compound, space group, functional, remark, magnetic moment [μB per formula unit]
MnCo2Pt3Ni2, P4mm, WC, another spin order may be lower, 6.75
NiLiNaO2, P3m1, DFT-r2SCAN, another spin order may be lower, 2.0